Calculated properties

At the r2SCAN+rVV10 level, K3InP2 (Ibam) shows a magnetization M of 0.00 Bohr magnetons per atom.
According to r2SCAN+D4, F2HP (#2) has a magnetization M of 0.00 Bohr magnetons per atom.
At the r2SCAN+rVV10 level, the potassium ruthenium phosphide KRuP (#198) shows a magnetization M of 0.00 Bohr magnetons per atom.
At the DFT-PBEsol level, zinc aluminate spinel shows a magnetization M of 0.00 Bohr magnetons per atom.